First-principles data

| formula | space group | functional | result |
|---|---|---|---|
| scheelite-type BaWO4 | I41/a | LAK | unit cell volume (24 atoms) 410.9 Å³ |
| MgHF | Pmn21 | PBEsol | volume of the conventional unit cell (Z = 2) 63.32 Å³; volume per atom 10.55 Å³ |